1. TaSe2 (space group P63/mmc, hexagonal): PBE+D3(BJ) unit cell volume (6 atoms) 128.9 Å³, volume per atom 21.48 Å³
2. Sr2Sb2Te (space group I4/mmm): r2SCAN cell volume (Z = 2) 337.3 Å³
3. Ta3C2As (space group P63/mmc, hexagonal): r2SCAN+D3(BJ) unit-cell volume 154.7 Å³, number of atoms in the cell 12
4. InMgPO4 (space group Pna21, orthorhombic): r2SCAN conventional cell volume (Z = 4) 439.6 Å³
5. Fe4MnZnO8 (space group F-43m, cubic): HSE06 cell volume 608.7 Å³, number of atoms in the cell 56
6. Li3PS4 (space group I-42m): r2SCAN cell volume 312.6 Å³, number of formula units Z 2, volume per atom 19.54 Å³
7. MnAs (space group Pnma, orthorhombic): PET-OMat-S (machine-learned potential) unit cell volume (8 atoms) 113.2 Å³, volume per atom 14.15 Å³
8. ScZr4In (space group Cmmm): PBEsol unit cell volume (Z = 2) 264.2 Å³